Simulation summary

Task: estimate the r²SCAN result for Ca2ZnSi2 in C2/m.
Answer: g(EF) 0.27 per eV per atom

Task: estimate the r²SCAN result for tetragonal Ni2IrPd in P4/mmm, tetragonal.
Answer: g(EF) 0.82 per eV per atom

Q: What does r²SCAN give for monoclinic Ni8Ga2Si in C2/m, monoclinic?
A: The g(EF) is 0.80 per eV per atom.

Q: What does r²SCAN give for tetragonal Ba2SnTaO6 in I4/m, tetragonal?
A: The g(EF) is 0.21 per eV per atom.